Calculated properties

A (001) surface slab of Ta4NbC5 (~9 Å thick, outermost Ta replaced by V) was studied in GGA-PBEsol, where its mean NN distance equals 2.055 Å, its distance between the outermost atomic planes equals 6.545 Å and its minimum distance d_min from a substitution site to any atom in the rest of the slab equals 1.941 Å.
Within r²SCAN, RbInI4O12 (space group No. 5) (under biaxial strain of +1% in the (001) plane, other dimensions fixed) is found to have a mean NN distance of 1.885 Å, a shortest bond length from O to its first coordination sphere of 1.786 Å and a longest O bond length in the first coordination shell of 2.134 Å.
Within r²SCAN, Ga4Al4NAs7 (space group No. 160) (using the In4Al4NAs7 cell parameters) is found to have a mean NN distance of 2.430 Å and an average of the 4 shortest interatomic distances from the Ga site of 2.506 Å.
an Y2Sb(100) slab (space group No. 139) (8.7 Å slab) was studied in r²SCAN, where its mean NN distance equals 3.164 Å, its distance between the top and bottom atomic planes of the slab equals 7.413 Å and its shortest interatomic distance equals 3.118 Å.